Simulation summary

At the HSE06 level, BaMg2P2 (P-3m1) shows a cell volume (Z = 1) of 125.0 Å³.

At the r2SCAN level, ordered AlP0.4As0.4Sb0.2 (I-4m2) shows a cell volume (20 atoms) of 461.4 Å³.

According to r2SCAN, LaBiGa2O6 (R3) has a volume of the unit cell (hexagonal axes, 30 atoms) of 356.0 Å³ and a volume per atom of 11.87 Å³.

At the r2SCAN level, Ti5Ni4In (P4/m) shows a volume of the unit cell of 145.3 Å³ and a number of atoms in the cell of 10.